triclinic Mn5FeP6O24 (P1, no. 1); r²SCAN+U; electron effective mass for density of states calculations 1.6 m0; effective density of states in the conduction band at 300 K 5e+19 cm⁻³; splitting between the lowest CB and the next like-spin CB 0.45 eV; energy separation to the opposite-spin conduction band minimum 0.40 eV; mh* 4.2 m0; mh* (DOS) 4.4 m0
rock-salt ScS (Fm-3m, no. 225); isotropic Eliashberg theory in r²SCAN; isotropic Eliashberg Tc (r2SCAN, SOC-corrected where applicable) 8.5 K
trigonal NbTa2Se2S4 (P3m1, no. 156); r²SCAN+rVV10; volume per atom 21.2 Å³/atom
trigonal Sr2BaPo3 (P-3m1, no. 164); r²SCAN+rVV10; electron effective mass for density of states calculations 0.92 m0; effective density of states in the conduction band at 300 K 2.2e+19 cm⁻³; gap to the next-higher conduction band 1.25 eV; mh* 0.60 m0; mh* (DOS) 0.85 m0; Nv at 300 K 2e+19 cm⁻³